DFT results

monoclinic Al₆S₇ (P2₁/m)
functional: DFT (PBE)
volume of the conventional unit cell (Z = 2): 484.1 Å³

cubic Sr₂Ge (Fm3̄m)
functional: WC
volume of the conventional unit cell: 436.8 Å³
number of atoms in the cell: 12

trigonal GaTiN₂ (P3m1)
functional: r2SCAN meta-GGA
volume of the conventional unit cell (80 atoms): 836.0 Å³

perovskite BaSnO₃
functional: optB88-vdW
volume of the conventional unit cell: 71.95 Å³
number of atoms in the cell: 5

tetragonal PbSe₂ (I4/mcm)
functional: r2SCAN+rVV10
volume of the conventional unit cell (Z = 4): 321.0 Å³

BaBePH (P3m1)
functional: r2SCAN meta-GGA
volume of the conventional unit cell (Z = 1): 69.68 Å³

Ca2Br3Cl (Pm)
functional: DFT (PBEsol)
volume of the conventional unit cell: 184.7 Å³
number of formula units Z: 1

trigonal Ge₂MoCl₇ (P3)
functional: r2SCAN+D4
volume of the conventional unit cell: 575.4 Å³
number of formula units Z: 2

In6P4SbAs (Cm)
functional: r2SCAN meta-GGA
volume of the conventional unit cell: 663.8 Å³
number of atoms in the cell: 24
volume per atom: 27.66 Å³

θ-TaN (P-6m2)
functional: DFT-LDA
volume of the conventional unit cell: 20.79 Å³
number of atoms in the cell: 2

orthorhombic Hf₃ZrN₄ (Pmmm)
functional: HSE06 hybrid DFT
volume of the conventional unit cell: 93.06 Å³
number of formula units Z: 1
volume per atom: 11.63 Å³

dhcp La (P63/mmc)
functional: r2SCAN+rVV10
volume of the conventional unit cell: 144.1 Å³
number of atoms in the cell: 4

AuVS2 (R-3m)
functional: DFT (PBEsol)
volume of the conventional unit cell (hexagonal axes, Z = 3): 194.0 Å³

Ti3PtO (Pm-3m)
functional: MS-B86bl
volume of the conventional unit cell: 68.11 Å³
number of formula units Z: 1

orthorhombic Ni₅AlSeS (Cmcm)
functional: rev-vdW-DF2
volume of the conventional unit cell: 449.5 Å³
number of atoms in the cell: 32

triclinic Mg₂VWO₆ (P1)
functional: r2SCAN+U+rVV10
volume of the conventional unit cell (Z = 1): 104.3 Å³

cubic Mo₇Ge (Pm3̄)
functional: MACE-MPA-0 (machine-learned potential)
volume of the conventional unit cell: 123.8 Å³
number of atoms in the cell: 8
volume per atom: 15.48 Å³

triclinic Co₁₆MoO₄(TeO₆)₄(TeO₃)₃ (P1)
functional: r2SCAN+U+rVV10
volume of the conventional unit cell: 743.0 Å³
number of formula units Z: 1

rhombohedral In₂SeS (R3m)
functional: PBE+D3(BJ)
volume of the conventional unit cell (hexagonal axes): 332.4 Å³
number of formula units Z: 3

Hf2V3Co (R-3m)
functional: SevenNet-0 (machine-learned potential)
volume of the conventional unit cell (hexagonal axes, Z = 3): 284.5 Å³

rhombohedral Ba₃SiSeS₃O (R3m)
functional: DFT (PBEsol)
volume of the conventional unit cell (hexagonal axes): 749.5 Å³
number of atoms in the cell: 27

tetragonal HfSn₂O₆ (I4/mmm)
functional: DFT (PBEsol)
volume of the conventional unit cell (Z = 2): 195.4 Å³

orthorhombic Hf₂SnSb₃ (Pmn2₁)
functional: r2SCAN+rVV10
volume of the conventional unit cell: 280.7 Å³
number of formula units Z: 2

ZnIn2Se4 (R3m)
functional: r2SCAN+D3(BJ)
volume of the conventional unit cell (hexagonal axes, 21 atoms): 547.9 Å³

Cu
functional: revPBE
volume of the conventional unit cell (4 atoms): 49.25 Å³

bowieite (Rh₂S₃)
functional: r2SCAN meta-GGA
volume of the conventional unit cell (Z = 4): 315.2 Å³

B2 PdMn (Pm3̄m)
functional: DFT (PBE)
remark: not the ground state
volume of the conventional unit cell: 30.43 Å³
number of formula units Z: 1

monoclinic Al₃₆(CN)N₃₅ (Cm)
functional: r2SCAN meta-GGA
volume of the conventional unit cell: 1520 Å³
number of formula units Z: 2
volume per atom: 10.41 Å³

Ga2S2Se (P-3m1)
functional: rev-vdW-DF2
volume of the conventional unit cell (Z = 1): 114.1 Å³
volume per atom: 22.82 Å³

orthorhombic HfZrN₂ (Pmma)
functional: PET-MAD-S 1.6 (machine-learned potential)
volume of the conventional unit cell: 94.23 Å³
number of formula units Z: 2
volume per atom: 11.78 Å³

triclinic Zn₂Nb₂Te₅ (P1)
functional: r2SCAN+rVV10
volume of the conventional unit cell: 1914 Å³
number of formula units Z: 8

SnSiO4 (Pmma)
functional: PET-MAD-S 1.6 (machine-learned potential)
volume of the conventional unit cell: 264.1 Å³
number of formula units Z: 2